crystal; space group; case; functional; defect formation energy without geometry optimisation [eV]; ΔM_tot [μB]
Zr4TaN4; I4/m; neutral Zr vacancy, Zr-rich; DFT (r2SCAN); 4.21; 0.0